DFT results

| formula | space group | functional | result |
|---|---|---|---|
| monoclinic C4H6CuN8 | P2_1/c | r2SCAN+rVV10 | effective hole mass parallel to b 8.0 m_e; hole effective mass along a 18 m_e; out-of-plane hole effective mass (⊥ ab) 36 m_e |
| orthorhombic Zn2VO5H | Pnma | r2SCAN meta-GGA | effective hole mass parallel to b 1.2 m_e; hole effective mass along the c axis 3.4 m_e; hole effective mass along a 21 m_e |
| triclinic C26H20B2Cl2N4O4 | P-1 | r2SCAN+rVV10 | effective mass of holes at an angle of 11° to [011] 1.9 m_e; effective mass of holes at an angle of 7° to [11−1] 8.5 m_e; hole effective mass at 27° from the a axis 10 m_e |
| monoclinic OsTlCsCl6 | C2 | r2SCAN+rVV10 | hole effective mass along a 1.5 m_e |
| K3ReH8 | I-42m | r2SCAN meta-GGA | hole effective mass in the ab plane 7.0 m_e; hole effective mass along the c axis 39 m_e |
| triclinic C15H16N2S | P-1 | r2SCAN+rVV10 | effective mass of holes at an angle of 12° to [1−10] 3.6 m_e; effective mass of holes at an angle of 14° to [10−1] 12 m_e; effective mass of holes at an angle of 10° to [111] 36 m_e |
| triclinic MgFe3P3O12 | P1 | r2SCAN+U | hole mass 8° off the bc-plane normal 18 m_e; effective hole mass along a direction 7 degrees from the crystallographic b axis 36 m_e |
| trigonal Ga3Sr3Ge2SbO14 | P321 | r2SCAN meta-GGA | hole effective mass in the ab plane 8.5 m_e; hole effective mass along the c axis 5.9 m_e |